According to DFT-r2SCAN, BeZnSi2P4 (I-4) has a cell volume V of 284.6 Å³ and a number of atoms in the cell of 16.

At the r2SCAN+U level, KV3O7 (Pmmn) shows a unit cell volume of 321.0 Å³ and a number of formula units Z of 2.

At the GFN1-xTB (tight binding) level, Pb3SnSe4 (R-3m) shows a unit cell volume (hexagonal axes) of 600.0 Å³, a number of formula units Z of 3 and a volume per atom of 25.00 Å³.

According to DFT-PBEsol, TaW2Ru (Pm) has a unit cell volume of 62.30 Å³ and a number of atoms in the cell of 4.

At the RPBE level, Pr2Te4O11 (C2/c) shows a unit-cell volume of 1259 Å³, a number of formula units Z of 4 and a volume per atom of 18.51 Å³.

At the revTPSS level, spinel CdCr2O4 (Fd-3m) shows a cell volume (Z = 8) of 641.8 Å³.

At the PET-OMat-S (machine-learned potential) level, In3Ga4AlP8 (Pm) shows a conventional cell volume of 365.3 Å³ and a number of formula units Z of 1.

At the DFT-PBEsol level, BaTlGeH (P3m1) shows a unit-cell volume (Z = 1) of 97.28 Å³.